Calculated properties

α-titanium
functional: PET-MAD-S 1.6 (machine-learned potential)
lowest optical phonon frequency at Γ (imaginary shown as negative): 118.2 cm⁻¹

CrSbO4 [P-421m]
functional: r2SCAN+U
bulk modulus: 218 GPa